Computed values

* Sc6MnBi2 (P-62m), (11-20) surface, no spin: DFT (PBEsol) γ_surf 1.10 J m⁻²
* Rb₂NpPuSe₄ (P2/m, No. 10): r²SCAN+rVV10 shifted to the HSE06 gap calculated offset of the absorption onset above the band gap 0.24 eV, absorption threshold for vertical transitions at α = 10 μm⁻¹ 2.06 eV, photovoltaic efficiency limit of a 0.5 μm film from direct optical transitions 23.9 %
* C₁₇H₁₅NO₅ (P1̄, No. 2): r²SCAN+rVV10 electron effective mass at 11° from the b axis 9.4 m_0, effective mass of conduction electrons along a direction inclined 14° to the reciprocal lattice vector a* 19 m_0
* TlFe₂Cl₈ (C2/m, No. 12): r²SCAN+U+rVV10 shifted to the HSE06 gap refractive index for 589 nm light polarised parallel to the b-axis 2.05, n at 589 nm along the indicatrix axis 39° from the crystallographic c axis 2.93, 589 nm refractive index along an indicatrix axis inclined at 28° to a 3.41